{"formula": "La3Y5Se8", "sg": "R-3m", "xc": "r2SCAN+rVV10", "small-sphere absorption in water over the 400–700 nm range [μm²/μm³]": 48, "small-sphere absorption in water over the 700–1350 nm range [μm²/μm³]": 8.9}
{"formula": "Ti2RhAl8", "sg": "P4/mmm", "xc": "PBEsol", "density of electronic states g(E) within roughly 0.4 eV on either side of the Fermi level [states/eV per atom]": 0.460, "polycrystalline shear modulus in the Voigt-Reuss-Hill approximation [GPa]": 67.55, "E_Hill [GPa]": 169.8, "elastic stiffness c11 [GPa]": 202.4, "elastic stiffness c12 [GPa]": 62.83, "elastic stiffness c13 [GPa]": 77.76}
{"formula": "trigonal Rb₆Hg₃F₁₄", "sg": "P3", "xc": "r2SCAN", "E_hull [meV atom⁻¹]": 62, "E_coh per atom [eV per atom]": 2.97, "D_calc [g/cm^3]": 4.49, "formation enthalpy with spin-orbit coupling [eV per atom]": -2.181}
{"formula": "ZnSiN2", "sg": "R-3m", "xc": "PBEsol", "elastic stiffness c13 [GPa]": 103.1, "elastic stiffness c33 [GPa]": 502.2, "elastic stiffness c44 [GPa]": 64.96, "Poisson's ratio (Hill)": 0.285, "longitudinal sound velocity vl (polycrystalline) [km s⁻¹]": 8.442, "transverse wave speed cT in a polycrystalline solid [km s⁻¹]": 4.629}
{"formula": "MoSe₁.₅Te₀.₅", "sg": "P6₃/mmc", "case": "random solid solution", "xc": "HSE06", "band gap from the valence band maximum to the conduction band edge at K [eV]": 1.52}
{"formula": "trigonal Nb₄TaMo", "sg": "P3̄m1", "xc": "r2SCAN", "ρ(300 K) [micro-ohm cm]": 20.7}
{"formula": "cubic ordered Mg₀.₅Zn₀.₅Pt₃", "sg": "Fm3̄m", "case": "-0.8% biaxial strain in the (111) plane", "xc": "PET-OMAD-S (machine-learned potential)", "volume per atom [Å^3/atom]": 14.6}
{"formula": "tetragonal YTiGe", "sg": "P4/nmm", "xc": "MS0", "density of electronic states g(E) within roughly 0.2 eV on either side of the Fermi level [states/eV per atom]": 0.933}
{"formula": "cubic ScZrFeCu", "sg": "F4̄3m", "xc": "r2SCAN", "E_form [eV per atom]": -0.07}
{"formula": "α-K₂Hg₃Ge₂S₈", "xc": "r2SCAN+rVV10", "density of states effective mass for electrons [m_e]": 0.42, "Nc at room temperature [cm⁻³]": 6.8e+18, "ΔE to next CB [eV]": 0.45, "hole eff. mass [m_e]": 0.86, "mdh* [m_e]": 0.81, "Nv at room temperature [cm⁻³]": 1.8e+19}
{"formula": "orthorhombic Mn(OH)Cl", "sg": "Pnma", "case": "(100)-oriented surface, Cl (out of OHCl) termination above Mn, OH (out of OHCl), OHCl, Mn, Mn, OHCl and OHCl", "xc": "r2SCAN+U+rVV10", "occupied surface-state energy relative to the VBM [eV]": 0.86, "unoccupied surface-state position below the conduction band edge [eV]": 0.15, "mean in-plane tensile surface stress [N/m]": 0.6}
{"formula": "GaAl2As3", "sg": "P3m1", "xc": "HSE06", "a [Å]": 4.014, "length of lattice vector c [Å]": 19.66, "D_calc [g/cm^3]": 4.219, "mean nearest-neighbour (NN) spacing [Å]": 2.457, "shortest center-to-vertex distance in the Al coordination polyhedron [Å]": 2.456, "longest Al–neighbour distance in the first coordination sphere [Å]": 2.460}